Computed values

Task: estimate the r2SCAN+rVV10 result for non-crystalline (SiO$_2$)$_{0.702}$(Al$_2$O$_3$)$_{0.17}$(ZrO$_2$)$_{0.129}$ (remark: a learned potential made the glass).
Answer: material density 2.756 g cm⁻³, Young's modulus 82.328 GPa, mean cationic coordination number ⟨CN⟩ 4.230, average distance between bonded atoms 1.732 Å and energy of formation from the elements -3.061 eV atom⁻¹

Q: What does r2SCAN+rVV10 give for Pb$_2$InTe$_2$Br in P2$_1$/m?
A: The D$_{calc}$ is 7.23 g cm⁻³, the energy relative to competing phases is 17 meV atom⁻¹ and the cohesive energy of the solid is 3.12 eV atom⁻¹.

Task: estimate the r2SCAN result for Zr$_2$Ag$_4$Zn$_3$ in Fmmm (remark: elastically unstable).
Answer: D$_{calc}$ 8.85 g cm⁻³

Q: What does r2SCAN+rVV10 give for CsHg$_2$Br$_5$ in P2$_1$/m?
A: The D$_{calc}$ is 5.75 g cm⁻³, the energy relative to competing phases is -2 meV atom⁻¹ and the cohesive energy of the solid is 2.16 eV atom⁻¹.

Task: estimate the r2SCAN+rVV10 result for RbLi2(NH2)3 in Cmcm.
Answer: D$_{calc}$ 2.04 g cm⁻³

Q: What does r2SCAN+rVV10 give for NiPtO$_4$ in P$\bar{3}$m1 (1/1 superlattice)?
A: The D$_{calc}$ is 8.280 g cm⁻³, the average nearest-neighbor distance ⟨d$_{NN}$⟩ is 1.958 Å, the unit-cell parameter a is 2.962 Å, the lattice constant c is 8.387 Å, the mean Ni–neighbor distance (6 nearest neighbors) is 1.916 Å and the mean Pt–neighbor distance (6 nearest neighbors) is 2.000 Å.

Task: estimate the r2SCAN result for Bi$_5$Sn$_2$O$_{12}$ in C2/m.
Answer: D$_{calc}$ 8.58 g cm⁻³

Q: What does r2SCAN+rVV10 give for amorphous Sn58Zn23In19 oxide (remark: a learned potential made the glass)?
A: The material density is 6.44 g cm⁻³.

Q: What does r2SCAN give for ordered In$_{0.8}$Ga$_{0.2}$Sb$_{0.6}$As$_{0.4}$ in R3m?
A: The D$_{calc}$ is 5.553 g cm⁻³, the average nearest-neighbor distance ⟨d$_{NN}$⟩ is 2.665 Å, the unit-cell parameter a is 4.450 Å, the lattice constant c is 54.61 Å and the average nearest-neighbor distance at the 4-coordinate Sb site is 2.773 Å.

Q: What does r2SCAN give for Dy5Hg2Bi in I4/mcm?
A: The D$_{calc}$ is 10.62 g cm⁻³, the energy relative to competing phases is 13 meV atom⁻¹ and the electronic density of states at the Fermi level N(E$_F$) is 0.54 per eV per atom.

Task: estimate the r2SCAN+U result for AcNiO$_3$ in Pm$\bar{3}$m.
Answer: D$_{calc}$ 9.30 g cm⁻³, energy relative to competing phases -76 meV atom⁻¹ and electronic density of states at the Fermi level N(E$_F$) 0.12 per eV per atom

Task: estimate the r2SCAN+rVV10 result for Co$_2$Sc$_2$Se$_5$ in P$\bar{1}$.
Answer: D$_{calc}$ 4.96 g cm⁻³, energy relative to competing phases 136 meV atom⁻¹ and cohesive energy of the solid 4.64 eV atom⁻¹